## calcium indium sulfide (CaIn₂S₄) (Cccm)
r2SCAN results
u_rms(Ca) along a at 298 K: 0.145 Å
square root of the b-axis mean-square displacement of Ca at 298 K: 0.139 Å
rms displacement of Ca along c at 298 K: 0.117 Å
u_rms(In) along a at 298 K: 0.088 Å
square root of the b-axis mean-square displacement of In at 298 K: 0.130 Å
rms displacement of In along c at 298 K: 0.126 Å

## AgInSeTe (I2₁2₁2₁)
r2SCAN with spin–orbit coupling results
remark: The undoped crystal's own electrons and holes change the coefficient by 10 μV/K or more up to 10¹⁸ per cm³ at 600 K and up to 10¹⁹ at 900 K, and the second set's often at heavier doping and lower temperature too. Those values, of which some even have their sign reversed, hang on the gap, and on giving electrons and holes the same relaxation time. r2SCAN usually makes a gap too narrow. HSE06 gives these bands a gap of 0.81 eV
electrical conductivity per relaxation time σ/τ of the undoped material at 300 K: 0.00075 ×10¹⁸ per Ω m s
electrical conductivity per relaxation time σ/τ of the undoped material at 600 K: 0.081 ×10¹⁸ per Ω m s
electrical conductivity per relaxation time σ/τ of the undoped material at 900 K: 0.47 ×10¹⁸ per Ω m s

## ordered Mg₀.₅Hg₀.₅S₀.₂₅Se₀.₇₅ (P3m1)
HISS+SOC results
calculated electronic band gap: 1.28 eV

## GaH2(BH4) (C2/c)
r2SCAN with spin–orbit coupling results
spin splitting of the valence band: 0.00 meV
valence-band spin-splitting constant: 0.00 eV Å
spin splitting of the conduction band: 0.00 meV
coefficient α of the linear-in-k spin splitting in the conduction band: 0.00 eV Å

## barium orthothiophosphate (Ba₃P₂S₈) (P3̄m1), (101̄0) slab, terminated by a half layer of Ba over 2 S, from the bulk band edges
HSE06 results
surface electron affinity (EA): 2.60 eV

## Y2Au3Al4Ge (P-4m2)
r2SCAN results
average Bader volume per Y atom: 16.6 Å³
average Bader volume per Au atom: 34.0 Å³
average Bader volume per Al atom: 8.4 Å³
average Bader volume per Ge atom: 25.0 Å³

## Pd₆TaTi (P4/mmm)
r2SCAN results
Ti 3d partial density of states at the Fermi level per eV per Ti atom: 2.61
Ta 5d partial density of states at the Fermi level per eV per Ta atom: 1.29
Pd 4d partial density of states at the Fermi level per eV per Pd atom: 0.20

## CPdV₂ (P6₃/mmc)
r2SCAN results
ratio of absorption cross-section to particle volume for a small sphere suspended in water at wavelengths of 400 to 700 nm: 14 μm²/μm³
ratio of absorption cross-section to particle volume for a small sphere suspended in water at wavelengths of 700 to 1350 nm: 3.8 μm²/μm³

## Cu₂FeSe₄Si (I4̄2m)
r2SCAN results
Pugh's ratio B/G: 2.49
longitudinal sound velocity: 4.60 km/s
shear wave velocity: 2.35 km/s
average elastic wave velocity vm: 2.63 km/s
ΘD: 284 K
κL,min: 0.68 W/mK

## As₃In₅S₃ (Cm)
r2SCAN+rVV10 results
magnetic moment per atom: 0.00 μ_B/atom

## Al₃Pd₄Zn(116) (I4/mmm)
r2SCAN results
workfunction: 4.59 eV

## CsDyTe₃Zn (Cmcm)
r2SCAN results
bulk modulus: 21 GPa